* Mg2OS (space group Pmmn): r²SCAN conventional cell volume (Z = 2) 110.9 Å³, volume per atom 13.86 Å³
* HfZr₃N₄ (space group P3̄m1): r²SCAN conventional cell volume 95.84 Å³, number of formula units Z 1
* zinc-blende SnC: PET-OMAD-S (machine-learned potential) conventional cell volume (8 atoms) 127.5 Å³
* AlSb (space group I4̄m2): r²SCAN conventional cell volume 92.95 Å³, number of formula units Z 2, volume per atom 23.24 Å³
* GaBAs₂ (space group R3m): GGA-PBEsol conventional cell volume (hexagonal axes) 217.9 Å³, number of formula units Z 3
* FeScGeSe5 (space group Cmce): r2SCAN+rVV10 conventional cell volume 1668 Å³, number of atoms in the cell 64, volume per atom 26.06 Å³
* MgZnIn (space group F4̄3m): HSE conventional cell volume (Z = 4) 266.1 Å³, volume per atom 22.18 Å³
* KCu₃MnS₄ (space group P4̄3m): GGA-PBEsol conventional cell volume 181.7 Å³, number of formula units Z 1
* diamond-cubic Ge (space group Fd3̄m): SCAN conventional cell volume 182.3 Å³, number of atoms in the cell 8
* CsNaBaO₂ (space group P3̄m1): rev-vdW-DF2 conventional cell volume (10 atoms) 222.6 Å³
* AlLaRu₂Ge₂ (space group P4mm): r²SCAN conventional cell volume (6 atoms) 118.5 Å³
* Ga5Al3PSb7 (space group Pmm2): PET-OMAD-S (machine-learned potential) conventional cell volume (16 atoms) 440.2 Å³